crystal	space group	system	functional	remark	result
trigonal RaGaAlO₄	No. 150	-	r2SCAN meta-GGA	-	energy above the convex hull 6 meV per atom; E_coh per atom 5.59 eV atom⁻¹; D_calc 5.75 g/cc; formation energy with SOC -2.842 eV atom⁻¹
TaN/AlSb(110) interface	-	-	r2SCAN with HSE06 band edges	this method failed a lab check: a barrier's change between two contacts on one III–V crystal; this method failed a lab check: a barrier's change between two nitrides or other such compounds on Si or Ge	Ec − EF at the interface 1.33 eV; EF − Ev at the interface 0.24 eV
hexagonal RhInGe	No. 189	-	r2SCAN meta-GGA	-	Rh 4d PDOS per atom integrated over occupied states 8.4; centroid of the occupied Rh 4d PDOS (EF = 0) -2.82 eV; In 5s PDOS per atom integrated over occupied states 1.1; centroid of the occupied In 5s PDOS (EF = 0) -6.04 eV; In 5p PDOS per atom integrated over occupied states 1.8; centroid of the occupied In 5p PDOS (EF = 0) -4.41 eV
orthorhombic La₃ZnO	No. 74	-	r2SCAN+rVV10	-	D_calc 6.66 g/cc; energy relative to competing phases 14 meV per atom; E_coh per atom 4.82 eV atom⁻¹; DOS(EF) 0.62 per eV per atom
cubic MnSc₂O₄	No. 227	-	r2SCAN+U	without LO-TO splitting	highest-frequency Γ mode without LO–TO splitting 629 cm^-1
shandite (Ni₃Pb₂S₂)	-	(0001) face, top layer a half layer of Pb, then S	r2SCAN meta-GGA	-	surface formation energy 0.42 J m-2
melt-quenched amorphous Si₆₄H₂₇N₉ (2.093 g/cc)	-	-	r2SCAN+rVV10	a learned potential made the glass; this method failed its lab check; its conductivities tend to be low	diffuson thermal conductivity (Allen-Feldman) at 300 K 0.561 W/m·K; α(300 K) 0.326 mm²/s
monoclinic BaB₂O₃(OH)₂	No. 13	-	r2SCAN meta-GGA	-	electron effective mass along a direction 20° from [101] 0.51 m0; electron effective mass along a direction 9° from [101̄] 0.59 m0; electron mass parallel to the b-axis 0.60 m0
orthorhombic ZrNb₅	No. 65	-	r2SCAN meta-GGA	-	EFG Vzz (Zr) 2.06 ×10²¹ V/m²; EFG asymmetry (Zr) 0.53; absolute value of the nuclear quadrupole coupling constant of zirconium 8.77 MHz; highest NQR transition frequency for Zr 2.50 MHz
tetragonal Ba₅Mg₄Ag	No. 123	-	r2SCAN meta-GGA	metallic, and in good metals electrons carry most of the heat	bulk modulus divided by modulus of rigidity 1.65; longitudinal acoustic velocity 2.97 km s⁻¹; transverse sound velocity 1.72 km s⁻¹; vm 1.91 km s⁻¹; Debye temp. 166 K; minimum lattice contribution to the thermal conductivity 0.30 W/m·K
rhombohedral Ba₂CaMg₁₆	No. 160	-	r2SCAN meta-GGA	-	Ba 5p PDOS per atom integrated over occupied states 6.0; centroid of the occupied Ba 5p PDOS (EF = 0) -13.87 eV
tetragonal Ag₂ZnGeTe₄	No. 82	-	r2SCAN+rVV10	-	elastic tensor component C11 64.3 GPa; elastic tensor component C12 41.5 GPa; elastic tensor component C13 42.4 GPa; elastic tensor component C33 58.9 GPa; elastic tensor component C44 22.7 GPa; elastic tensor component C66 23.5 GPa
La2YS3	I4/mmm	-	r2SCAN meta-GGA	-	Bader partial charge averaged over La sites 1.54 e; Bader partial charge averaged over Y sites 1.79 e; Bader partial charge averaged over S sites -1.62 e
rhombohedral KMg₄Bi₃	No. 166	-	DFT-LDA	without LO-TO splitting	highest-frequency Γ mode without LO–TO splitting 275 cm^-1
triclinic C₂₄H₂₂K₂O₁₂P₄	No. 2	-	r2SCAN+rVV10	-	shear modulus 7.9 GPa; tensile modulus 21.1 GPa; transverse contraction ratio 0.34; D_calc 1.81 g/cc; hydrostatic bulk modulus 15.3 GPa; universal anisotropy 4.5
orthorhombic TiV₂P	No. 63	-	r2SCAN meta-GGA	-	EFG Vzz (Ti) -1.65 ×10²¹ V/m²; EFG asymmetry (Ti) 0.23; absolute value of the nuclear quadrupole coupling constant of titanium 9.86 MHz; highest NQR transition frequency for Ti 2.10 MHz; EFG Vzz (V) -2.71 ×10²¹ V/m²; EFG asymmetry (V) 0.77
rock-salt LaP	No. 225	S substitutional on P (S_P), growth conditions giving the lowest defect formation energy	r2SCAN+rVV10 with HSE06 band edges	Its formation energy is below zero at every Fermi level, so either the crystal takes up this defect in bulk, or a competing phase that would limit it isn't listed	formation energy with the Fermi level at midgap -0.51 eV
tetragonal Sc₂Mg₂Rh	No. 139	-	r2SCAN meta-GGA	-	mean Sc Bader volume 13.3 Å3; mean Mg Bader volume 23.8 Å3; mean Rh Bader volume 28.5 Å3
monoclinic SnGe(PO₄)₂	No. 12	-	r2SCAN meta-GGA	-	hole effective mass mh* at 11° from [001] 1.3 m0; b-axis hole effective mass 3.2 m0; hole eff. mass (11° from bc-plane normal) 15 m0
CsRbLi2SnO4	P-1	-	MACE-MPA-0+D3(BJ) (machine-learned potential)	-	formation enthalpy -1.87 eV atom⁻¹
monoclinic Mg₂ScNpN₄	No. 10	-	HSE06 hybrid DFT	-	computed Eg 2.21 eV
Ag2GeO3	P212121	(010) surface, ending in Ag over O and AgGe, from the bulk band edges	HSE06 hybrid DFT	-	surface ionisation energy 6.80 eV
(110) monoclinic Pb₃Se₂Te surface	No. 10	11.4 Å thick film	HSEsol	-	computed direct band gap 0.904 eV
hexagonal LaAuSi	No. 186	-	HSE06 hybrid DFT	-	computed Eg 0.00 eV